Calculated properties

Task: estimate the DFT (PBE) result for VTi2B2 (P4/mbm).
Answer: total spin moment 0.00 μB per formula unit

Task: estimate the r2SCAN meta-GGA result for VCs2AsO5 (Pma2).
Answer: total spin moment 0.00 μB per formula unit